Calculated properties

| formula | symmetry | method | remark | result |
|---|---|---|---|---|
| In2AsF | P4/nmm | SevenNet-l3i5 (machine-learned potential) | - | volume of the conventional unit cell 190.1 Å³; number of atoms in the cell 8; volume per atom 23.77 Å³ |
| Zr₃Ni₆Ge₅ | Pmmn, no. 59 | r2SCAN | - | volume of the unit cell 402.1 Å³; number of atoms in the cell 28; volume per atom 14.36 Å³ |
| FeNi₃B₄ | Pmm2, no. 25 | LDA | - | unit cell volume (8 atoms) 60.73 Å³ |
| CrCo₇Rh | Imm2, no. 44 | r2SCAN | doubtful | volume of the conventional unit cell 206.6 Å³; number of atoms in the cell 18 |
| La₄As₃F | Cmmm, no. 65 | r²SCAN+rVV10 | - | cell volume 432.5 Å³; number of formula units Z 2 |
| Pd2OCl2 | I41/amd | rev-vdW-DF2 | - | conventional cell volume (20 atoms) 400.0 Å³ |
| LuNbO₄ | P4̄m2, no. 115 | PET-MAD-S 1.6 (machine-learned potential) | - | volume of the conventional unit cell 66.21 Å³; number of atoms in the cell 6 |
| pyrite-type RhSe₂ | Pa3̄, no. 205 | vdW-DF3-opt2 | - | unit-cell volume 221.3 Å³; number of formula units Z 4 |
| ZrTi₄Pt | Cmmm, no. 65 | EAM (force field) | doubtful: it relaxed to a cell whose proportions differ from the given one's by over 8% | volume of the conventional unit cell 219.0 Å³; number of formula units Z 2 |
| Ta₃CS₂ | Amm2, no. 38 | MACE-MPA-0 (machine-learned potential) | doubtful: it relaxed to a cell whose proportions differ from the given one's by over 8% | conventional cell volume (Z = 4) 369.5 Å³ |
| RuCu₅ | Cmmm, no. 65 | r²SCAN+rVV10 | - | cell volume 141.3 Å³; number of formula units Z 2; volume per atom 11.77 Å³ |
| TiSi₂O₆ | C2/c, no. 15 | r2SCAN | - | cell volume (36 atoms) 419.0 Å³; volume per atom 11.64 Å³ |
| HfTa₃O₈ | C2/m, no. 12 | SevenNet-l3i5 (machine-learned potential) | - | volume of the conventional unit cell 293.4 Å³; number of formula units Z 2 |
| ZrFeAl₃ | Pnma, no. 62 | r2SCAN | - | volume of the conventional unit cell (20 atoms) 328.2 Å³ |
| Ti₅Mo₄Ir | P4/mmm, no. 123 | HISS | - | cell volume V (Z = 1) 152.5 Å³; volume per atom 15.25 Å³ |
| TiRe₃N₆ | P6₃/mcm, no. 193 | r2SCAN | - | cell volume V 214.0 Å³; number of atoms in the cell 20 |
| geikielite (MgTiO3) | R-3 | r2SCAN | - | unit cell volume (hexagonal axes) 306.0 Å³; number of atoms in the cell 30; volume per atom 10.20 Å³ |
| SrAg₂SiTe₃Se | P1, no. 1 | PBEsol | - | unit cell volume 223.4 Å³; number of atoms in the cell 8 |
| TaAu | P4/mmm, no. 123 | PBEsol | - | conventional cell volume 33.97 Å³; number of atoms in the cell 2 |
| Rb₄In₂S₅ | P1̄, no. 2 | r2SCAN | - | unit-cell volume (Z = 2) 707.7 Å³; volume per atom 32.17 Å³ |
| Ti3Al | P63/mmc | r2SCAN | - | unit cell volume 132.4 Å³; number of atoms in the cell 8 |
| NaSmTe₂ | R3̄m, no. 166 | SevenNet-l3i5 (machine-learned potential) | - | unit cell volume (hexagonal axes, Z = 3) 397.6 Å³ |
| Pd₃TlH | Pm3̄m, no. 221 | r2SCAN | - | cell volume V (Z = 1) 68.50 Å³ |
| Sc₃IrV₄O₁₆ | C2/m, no. 12 | r²SCAN+U | - | cell volume (48 atoms) 613.4 Å³; volume per atom 12.78 Å³ |
| PtNiGeSi | Pmn2₁, no. 31 | PBEsol | - | unit cell volume (Z = 2) 113.2 Å³; volume per atom 14.15 Å³ |
| Li₂O | Fm3̄m, no. 225 | AM05 | - | unit cell volume (Z = 4) 97.44 Å³ |
| HfZr₄N₆ | Cmcm, no. 63 | r2SCAN | - | unit-cell volume (Z = 4) 536.4 Å³; volume per atom 12.19 Å³ |
| SnTe₂ | Pa3̄, no. 205 | PET-OMat-S (machine-learned potential) | - | volume of the conventional unit cell 444.6 Å³; number of atoms in the cell 12 |
| SnGe₆S₅Te₂ | Imm2, no. 44 | r2SCAN | - | unit cell volume (Z = 2) 667.9 Å³ |
| OsAsS | Pbca, no. 61 | r²SCAN+rVV10 | - | unit-cell volume 385.4 Å³; number of atoms in the cell 24 |
| Rh₄GaSi₃ | R3, no. 146 | r2SCAN | - | unit cell volume (hexagonal axes) 317.0 Å³; number of formula units Z 3 |
| Sc₆IrO₁₂ | R3̄, no. 148 | r2SCAN | - | cell volume (hexagonal axes, 57 atoms) 644.1 Å³ |